Calculated properties

With r2SCAN, we obtain for CoGeZr<sub>2</sub> in #31 a Zr 4d PDOS per atom integrated over occupied states of 3.1, a zirconium 4d band centre (filled states only, Fermi level at zero) of -2.00 eV, a Co 3d PDOS per atom integrated over occupied states of 7.8, a cobalt 3d band centre (filled states only, Fermi level at zero) of -2.09 eV, a Ge 4s PDOS per atom integrated over occupied states of 1.4 and a germanium 4s band centre (filled states only, Fermi level at zero) of -9.17 eV.
With r²SCAN+U, we obtain for F<sub>6</sub>FeNiZn in #102 a F 2p PDOS per atom integrated over occupied states of 5.8 and a centre of gravity of the occupied F 2p states with respect to the top of the valence band of -5.45 eV.
With r²SCAN+rVV10, we obtain for Am(NO<sub>3</sub>)(SO<sub>4</sub>)·3H<sub>2</sub>O in #11 a N 2p PDOS per atom integrated over occupied states of 1.8, a centre of gravity of the occupied N 2p states with respect to the top of the valence band of -9.81 eV, a H 1s PDOS per atom integrated over occupied states of 0.3, a centre of gravity of the occupied H 1s states with respect to the top of the valence band of -8.45 eV, an Am 6d PDOS per atom integrated over occupied states of 1.1 and a centre of gravity of the occupied Am 6d states with respect to the top of the valence band of -5.59 eV.
With r2SCAN, we obtain for CoNi in #164 a Co 3d PDOS per atom integrated over occupied states of 7.8, a cobalt 3d band centre (filled states only, Fermi level at zero) of -2.86 eV, a Ni 3d PDOS per atom integrated over occupied states of 8.8 and a nickel 3d band centre (filled states only, Fermi level at zero) of -2.43 eV.
With r2SCAN, we obtain for FeNi<sub>5</sub> in #12 a Fe 3d PDOS per atom integrated over occupied states of 6.6, an iron 3d band centre (filled states only, Fermi level at zero) of -3.37 eV, a Ni 3d PDOS per atom integrated over occupied states of 8.8 and a nickel 3d band centre (filled states only, Fermi level at zero) of -2.34 eV.
Calculations on LaMnO<sub>6</sub>SbSr in #7 with r²SCAN+U yield a Sb 5s PDOS per atom integrated over occupied states of 0.7, a centre of gravity of the occupied Sb 5s states with respect to the top of the valence band of -8.91 eV, a Sb 5p PDOS per atom integrated over occupied states of 1.0, a centre of gravity of the occupied Sb 5p states with respect to the top of the valence band of -5.71 eV, an O 2p PDOS per atom integrated over occupied states of 5.1 and a centre of gravity of the occupied O 2p states with respect to the top of the valence band of -3.30 eV.
With r2SCAN, we obtain for Cr<sub>2</sub>FeNZn in #123 a Cr 3d PDOS per atom integrated over occupied states of 5.0, a chromium 3d band centre (filled states only, Fermi level at zero) of -2.54 eV, a Fe 3d PDOS per atom integrated over occupied states of 6.7, an iron 3d band centre (filled states only, Fermi level at zero) of -2.91 eV, a Zn 3d PDOS per atom integrated over occupied states of 9.9 and a zinc 3d band centre (filled states only, Fermi level at zero) of -7.64 eV.
With r2SCAN, we obtain for RhSi<sub>2</sub>Ti<sub>2</sub> in #12 a Ti 3d PDOS per atom integrated over occupied states of 2.9, a titanium 3d band centre (filled states only, Fermi level at zero) of -1.84 eV, a Rh 4d PDOS per atom integrated over occupied states of 8.4, a rhodium 4d band centre (filled states only, Fermi level at zero) of -3.61 eV, a Si 3p PDOS per atom integrated over occupied states of 3.0 and a silicon 3p band centre (filled states only, Fermi level at zero) of -3.82 eV.
With r2SCAN, we obtain for AsBiGa<sub>2</sub>O<sub>6</sub> in #15 an O 2p PDOS per atom integrated over occupied states of 5.0 and a centre of gravity of the occupied O 2p states with respect to the top of the valence band of -3.02 eV.
With r2SCAN, we obtain for Au<sub>4</sub>InSrZn in #119 an In 5p PDOS per atom integrated over occupied states of 2.7 and an indium 5p band centre (filled states only, Fermi level at zero) of -3.94 eV.
With r2SCAN, we obtain for HfZn2In in P4/mmm a Hf 5d PDOS per atom integrated over occupied states of 3.8, a hafnium 5d band centre (filled states only, Fermi level at zero) of -1.95 eV, a Zn 3d PDOS per atom integrated over occupied states of 9.9, a zinc 3d band centre (filled states only, Fermi level at zero) of -7.36 eV, an In 5s PDOS per atom integrated over occupied states of 1.3 and an indium 5s band centre (filled states only, Fermi level at zero) of -6.23 eV.
With r2SCAN, we obtain for CsO<sub>12</sub>P<sub>4</sub>Sm in #14 an O 2p PDOS per atom integrated over occupied states of 5.0 and a centre of gravity of the occupied O 2p states with respect to the top of the valence band of -2.61 eV.
Calculations on LaBN in Cmcm with r2SCAN yield a N 2p PDOS per atom integrated over occupied states of 3.9 and a nitrogen 2p band centre (filled states only, Fermi level at zero) of -3.82 eV.
With r²SCAN+rVV10, we obtain for TlBeBr3 in C2/m a Tl 6s PDOS per atom integrated over occupied states of 2.0, a centre of gravity of the occupied Tl 6s states with respect to the top of the valence band of -3.14 eV, a Tl 6p PDOS per atom integrated over occupied states of 0.7, a Br 4p PDOS per atom integrated over occupied states of 5.3 and a centre of gravity of the occupied Br 4p states with respect to the top of the valence band of -1.60 eV.
Calculations on Eu<sub>3</sub>O<sub>6</sub>Ta in #148 with r2SCAN yield an O 2p PDOS per atom integrated over occupied states of 4.9 and an oxygen 2p band centre (filled states only, Fermi level at zero) of -4.80 eV.
Calculations on vanadium diantimonide in #12 with r2SCAN yield a V 3d PDOS per atom integrated over occupied states of 4.1, a vanadium 3d band centre (filled states only, Fermi level at zero) of -1.61 eV, a Sb 5s PDOS per atom integrated over occupied states of 1.7, an antimony 5s band centre (filled states only, Fermi level at zero) of -9.52 eV, a Sb 5p PDOS per atom integrated over occupied states of 3.4 and an antimony 5p band centre (filled states only, Fermi level at zero) of -3.41 eV.